Computed values

compound, symmetry, method, result
hexagonal HfZrAs, "P-62m, hexagonal", r²SCAN, quadrupole coupling size (Zr) 21.9 MHz; highest NQR line (Zr) 6.33 MHz
SrVF6, P-1, r2SCAN+U, quadrupole coupling size (V) 12.7 MHz; highest NQR line (V) 2.66 MHz
monoclinic Pb2Ga(SeO3)2BrF2, "P21, monoclinic", r²SCAN, quadrupole coupling size (Br) 18.9 MHz; highest NQR line (Br) 10.8 MHz
tetragonal TiMoIr6, "P4/mmm, tetragonal", r²SCAN, quadrupole coupling size (Mo) 0.373 MHz; highest NQR line (Mo) 0.112 MHz
orthorhombic ScPd8Sb2, "Immm, orthorhombic", r²SCAN, quadrupole coupling size (Sb) 54.5 MHz; highest NQR line (Sb) 15.2 MHz
trigonal boron monosulfide, "P-3m1, trigonal", r2SCAN+rVV10, quadrupole coupling size (S) 19.5 MHz; highest NQR line (S) 9.75 MHz
orthorhombic HfZrNi2, "Amm2, orthorhombic", r²SCAN, quadrupole coupling size (Zr) 11.7 MHz; highest NQR line (Zr) 3.15 MHz
tetragonal BaLa2ZnS5, "I4/mcm, tetragonal", r²SCAN, quadrupole coupling size (La) 22.0 MHz; highest NQR line (La) 4.68 MHz; field gradient Vzz (Zn) -2.78 ×10²¹ V/m²; field gradient's asymmetry (Zn) 0.00; quadrupole coupling size (Zn) 8.21 MHz; highest NQR line (Zn) 2.46 MHz
Pd2Cu2Al3, R-3m, r²SCAN, quadrupole coupling size (Cu) 7.34 MHz; highest NQR line (Cu) 3.67 MHz
monoclinic lanthanum dititanate, "C2/m, monoclinic", r²SCAN, quadrupole coupling size (Ti) 15.2 MHz; highest NQR line (Ti) 3.17 MHz
orthorhombic Rb2AuTaSe4, "Fddd, orthorhombic", r2SCAN+rVV10, quadrupole coupling size (Ta) 262 MHz; highest NQR line (Ta) 55.4 MHz; field gradient Vzz (Se) 17.1 ×10²¹ V/m²; field gradient's asymmetry (Se) 0.36
KSrUBr6, P-31c, r2SCAN+U, quadrupole coupling size (Sr) 9.52 MHz; highest NQR line (Sr) 1.59 MHz; field gradient Vzz (Br) -7.46 ×10²¹ V/m²; field gradient's asymmetry (Br) 0.60; quadrupole coupling size (Br) 55.7 MHz; highest NQR line (Br) 29.5 MHz
hexagonal ScZrPd4Ga2, "P-6m2, hexagonal", r²SCAN, quadrupole coupling size (Zr) 23.2 MHz; highest NQR line (Zr) 6.96 MHz; field gradient Vzz (Ga) 10.5 ×10²¹ V/m²; field gradient's asymmetry (Ga) 0.00; quadrupole coupling size (Ga) 43.2 MHz; highest NQR line (Ga) 21.6 MHz
Ca2Sc2Bi2P, I4/mmm, r2SCAN+rVV10, quadrupole coupling size (Sc) 50.7 MHz; highest NQR line (Sc) 10.8 MHz; field gradient Vzz (Bi) -13.1 ×10²¹ V/m²; field gradient's asymmetry (Bi) 0.00; quadrupole coupling size (Bi) 133 MHz; highest NQR line (Bi) 22.2 MHz
tetragonal ZrNiCu, "I4mm, tetragonal", r²SCAN, quadrupole coupling size (Ni) 9.11 MHz; highest NQR line (Ni) 4.56 MHz; field gradient Vzz (Cu) -0.89 ×10²¹ V/m²; field gradient's asymmetry (Cu) 0.00; quadrupole coupling size (Cu) 4.74 MHz; highest NQR line (Cu) 2.37 MHz
trigonal InHfTaO6, "P-31c, trigonal", r²SCAN, quadrupole coupling size (Hf) 1418 MHz; highest NQR line (Hf) 304 MHz; field gradient Vzz (Ta) 13.7 ×10²¹ V/m²; field gradient's asymmetry (Ta) 0.00; quadrupole coupling size (Ta) 1049 MHz; highest NQR line (Ta) 225 MHz
tetragonal Sr2Bi2Ti2OF2, "I4/mmm, tetragonal", r²SCAN, quadrupole coupling size (Bi) 159 MHz; highest NQR line (Bi) 25.8 MHz; field gradient Vzz (Ti) 6.28 ×10²¹ V/m²; field gradient's asymmetry (Ti) 0.05; quadrupole coupling size (Ti) 37.5 MHz; highest NQR line (Ti) 8.04 MHz
rhombohedral CaYbAsBr, "R3m, rhombohedral", r2SCAN+rVV10, quadrupole coupling size (As) 28.8 MHz; highest NQR line (As) 14.4 MHz; field gradient Vzz (Br) -3.54 ×10²¹ V/m²; field gradient's asymmetry (Br) 0.00; quadrupole coupling size (Br) 26.4 MHz; highest NQR line (Br) 13.2 MHz
tetragonal Ca2MnIr4P3, "P-4m2, tetragonal", r²SCAN, quadrupole coupling size (Mn) 10.6 MHz; highest NQR line (Mn) 3.17 MHz
tetragonal La2ScAg3Sn4, "P-4m2, tetragonal", r²SCAN, quadrupole coupling size (Sc) 6.56 MHz; highest NQR line (Sc) 1.41 MHz
trigonal ScMgRh2Ga2, "P-3m1, trigonal", r²SCAN, quadrupole coupling size (Mg) 6.56 MHz; highest NQR line (Mg) 1.97 MHz; field gradient Vzz (Rh) 5.28 ×10²¹ V/m²; field gradient's asymmetry (Rh) 0.00; field gradient Vzz (Ga) 7.60 ×10²¹ V/m²; field gradient's asymmetry (Ga) 0.00
tetragonal ScCuAu4, "P4/mmm, tetragonal", r²SCAN, quadrupole coupling size (Cu) 3.65 MHz; highest NQR line (Cu) 1.82 MHz
rhombohedral SrLaAsS, "R3m, rhombohedral", r2SCAN+rVV10, quadrupole coupling size (La) 14.8 MHz; highest NQR line (La) 3.17 MHz; field gradient Vzz (As) 2.62 ×10²¹ V/m²; field gradient's asymmetry (As) 0.00; quadrupole coupling size (As) 19.7 MHz; highest NQR line (As) 9.84 MHz
tetragonal Ba2MgAg7, "P-4m2, tetragonal", r²SCAN, quadrupole coupling size (Mg) 1.54 MHz; highest NQR line (Mg) 0.462 MHz